DFT results

| Compound | Space group | Method | Quadrupole coupling size (Cu) [MHz] | Highest NQR line (Cu) [MHz] | Field gradient Vzz (P) [×10²¹ V/m²] | Field gradient's asymmetry (P) |
|---|---|---|---|---|---|---|
| SrCu$_{2}$P$_{4}$ | #70 | r2SCAN meta-GGA | 8.78 | 4.85 | -10.2 | 0.74 |